DFT results

Q: What does LDA give for LuThPt2 (space group Pmmn)?
A: The cell volume (8 atoms) is 173.3 Å³ and the volume per atom is 21.66 Å³.

Task: estimate the r²SCAN result for NdMgGa₂ (space group I4₁/amd).
Answer: cell volume (Z = 8) 712.6 Å³

Task: estimate the r²SCAN result for β-strontium dibromide.
Answer: volume of the unit cell (12 atoms) 406.4 Å³

Q: What does r²SCAN give for MgCu₂Zn₃ (space group Cmcm)?
A: The cell volume is 360.0 Å³, the number of formula units Z is 4 and the volume per atom is 15.00 Å³.